DFT results

- hexagonal Zr3O [P6322]: BEEF-vdW average DOS within approximately ±0.2 eV of the Fermi level 0.699 states/eV per atom